compound & symmetry & case & experimental value & method & result \\
\hline
GdNi & Pm-3m & - & GdNi (CrB type, Cmcm): density = 8705 kg/m³ (polycrystal) & PBE & ρ_calc 9.03 g/cm^3; E_hull (compound itself excluded from the hull) 69 meV atom⁻¹; cohesive energy 4.56 eV atom⁻¹; total DOS at the Fermi energy 0.78 per eV per atom \\
AlSbO₄ & P2/c, #13 & - & - & r2SCAN & ρ_calc 5.89 g/cm^3; cohesive energy 5.22 eV atom⁻¹ \\
LaTiNbO₆ & Cm, #8 & - & - & r2SCAN & ρ_calc 4.99 g/cm^3; E_hull (compound itself excluded from the hull) 21 meV atom⁻¹; cohesive energy 6.94 eV atom⁻¹ \\
W₃FeB₃ & Cmcm, #63 & without spin polarization & - & r2SCAN & ρ_calc 14.82 g/cm^3; cohesive energy 7.09 eV atom⁻¹; total DOS at the Fermi energy 0.56 per eV per atom \\
PbGeF₄ & P4/nmm, #129 & - & - & r2SCAN+rVV10 & ρ_calc 6.84 g/cm^3; E_hull (compound itself excluded from the hull) 69 meV atom⁻¹; cohesive energy 4.19 eV atom⁻¹ \\
Hg₂PtO₄ & Pbam, #55 & without spin polarization & - & r2SCAN+D4 & ρ_calc 12.10 g/cm^3; total DOS at the Fermi energy 0.058 per eV per atom \\
UO₂(O₂)·2H₂O & Pnma, #62 & - & density = 4.51 g/cm³ & r2SCAN+rVV10 & ρ_calc 4.72 g/cm^3; E_hull (compound itself excluded from the hull) 44 meV atom⁻¹; cohesive energy 4.68 eV atom⁻¹ \\
KCuP₃ & Cmmm, #65 & - & - & r2SCAN & ρ_calc 2.45 g/cm^3; E_hull (compound itself excluded from the hull) 152 meV atom⁻¹; cohesive energy 3.22 eV atom⁻¹; total DOS at the Fermi energy 0.07 per eV per atom \\
CsFe(SeO4)2 & C2/m & - & - & r2SCAN+U & ρ_calc 3.59 g/cm^3; E_hull (compound itself excluded from the hull) 35 meV atom⁻¹ \\
KI5O12 & C2 & - & - & r2SCAN & ρ_calc 4.65 g/cm^3; E_hull (compound itself excluded from the hull) 18 meV atom⁻¹; cohesive energy 2.72 eV atom⁻¹ \\
Na₃RuH₇ & Imm2, #44 & - & - & r2SCAN & ρ_calc 2.66 g/cm^3; E_hull (compound itself excluded from the hull) 24 meV atom⁻¹; cohesive energy 2.66 eV atom⁻¹ \\
ordered Rb₀.₄Na₀.₆N₃ & P-1, #2 & - & - & r2SCAN & ρ_calc 2.20 g/cm^3; E_hull (compound itself excluded from the hull) 22 meV atom⁻¹; cohesive energy 3.96 eV atom⁻¹ \\
Th₄BC₂ & I4/mmm, #139 & - & - & r2SCAN & ρ_calc 10.73 g/cm^3; E_hull (compound itself excluded from the hull) 114 meV atom⁻¹; cohesive energy 6.72 eV atom⁻¹; total DOS at the Fermi energy 0.78 per eV per atom \\
GdRu₂SiC & Cmcm, #63 & - & - & PBE & ρ_calc 8.67 g/cm^3; E_hull (compound itself excluded from the hull) -76 meV atom⁻¹; cohesive energy 6.52 eV atom⁻¹; total DOS at the Fermi energy 0.50 per eV per atom \\
Tl₂MnVBr₆ & P2₁/c, #14 & - & - & r2SCAN+U+rVV10 & ρ_calc 5.82 g/cm^3; E_hull (compound itself excluded from the hull) 42 meV atom⁻¹ \\
AuCu3-type YPt₃ & - & - & - & r2SCAN & ρ_calc 16.28 g/cm^3; E_hull (compound itself excluded from the hull) -61 meV atom⁻¹; cohesive energy 6.35 eV atom⁻¹; total DOS at the Fermi energy 0.72 per eV per atom \\